r²SCAN+rVV10 gives C8H4F6N4Zn in P64 a splitting of the top two valence bands of 0.00 eV.
r²SCAN+rVV10 predicts that C8H10Ag2N6O4S in C2/c has a splitting of the top two valence bands of 0.00 eV.
DFT (r2SCAN) predicts that ThV4O12 in I41/acd has a splitting of the top two valence bands of 0.00 eV.
r²SCAN+rVV10 gives ilmenite-type O3SbTl in R-3 a splitting of the top two valence bands of 1.67 eV.
r²SCAN+rVV10 predicts that HfRb2Se3 in Cmcm has a splitting of the top two valence bands of 0.10 eV.
DFT (r2SCAN) predicts that La3N4Y in Pm-3m has a splitting of the top two valence bands of 0.00 eV.
r²SCAN+rVV10 predicts that Cs6NiSi2S8 in P-1 has a splitting of the top two valence bands of 0.01 eV.
r²SCAN+rVV10 predicts that C10H13BrN2O4 in P2_1 has a splitting of the top two valence bands of 0.09 eV.
DFT (r2SCAN) predicts that CuLaS3Sn in P2_1/m has a splitting of the top two valence bands of 0.17 eV.
DFT (r2SCAN) predicts that NbO6ScSn in P4_2nm has a splitting of the top two valence bands of 0.28 eV.
DFT (r2SCAN) gives ordered Ba0.5Sr0.5Hf0.5Zr0.5O3 in P2_1 a splitting of the top two valence bands of 0.00 eV.
DFT (r2SCAN) gives ordered Sn0.5Ge0.5PO4 in C2/m a splitting of the top two valence bands of 0.65 eV.
r²SCAN+rVV10 predicts that C10H14MgN4O8 in P-1 has a splitting of the top two valence bands of 0.00 eV.
DFT (r2SCAN) predicts that Ca2CeN4Zr in P2/m has a splitting of the top two valence bands of 0.24 eV.
r²SCAN+rVV10 predicts that C5H7Cl2N5 in Pnma has a splitting of the top two valence bands of 0.00 eV.
DFT (r2SCAN) gives As2O8Rb3Sc in P-3m1 a splitting of the top two valence bands of 0.00 eV.
r²SCAN+rVV10 predicts that F2ORb4 in Pbam has a splitting of the top two valence bands of 0.00 eV.
r²SCAN+rVV10 predicts that Ba2MgS3 in Pnma has a splitting of the top two valence bands of 0.01 eV.
DFT (r2SCAN) predicts that RbSO2F (rubidium fluorosulfite) in P2_1/m has a splitting of the top two valence bands of 0.00 eV.
DFT (r2SCAN) predicts that B2BaS4 in Cccm has a splitting of the top two valence bands of 0.00 eV.
r²SCAN+rVV10 predicts that BeBr4Li2 in I-42m has a splitting of the top two valence bands of 0.20 eV.
r²SCAN+rVV10 gives As2Ba5OSe in Cmc2_1 a splitting of the top two valence bands of 0.04 eV.
r²SCAN+rVV10 gives HSiTe in C2/m a splitting of the top two valence bands of 0.48 eV.
r²SCAN+rVV10 predicts that SiSn4Te6 in Cc has a splitting of the top two valence bands of 0.01 eV.
DFT (r2SCAN) predicts that ORaSZn in Cmcm has a splitting of the top two valence bands of 0.28 eV.
DFT (r2SCAN) predicts that As4Ba3O19U2 in C2/c has a splitting of the top two valence bands of 0.00 eV.
DFT (r2SCAN) predicts that BiMg2O6Rh in R3 has a splitting of the top two valence bands of 0.19 eV.
DFT (r2SCAN) predicts that ordered Rb0.5Na0.5ZnF3 in P4/mmm has a splitting of the top two valence bands of 0.00 eV.
DFT (r2SCAN) gives GeRhSe in P2_1 a splitting of the top two valence bands of 0.19 eV.
r²SCAN+rVV10 predicts that C12H16O4 in P-1 has a splitting of the top two valence bands of 0.12 eV.
r²SCAN+rVV10 gives LiRbTe3Th in Cmcm a splitting of the top two valence bands of 0.00 eV.
DFT (r2SCAN) gives Br3Li6N in Fm-3m a splitting of the top two valence bands of 0.00 eV.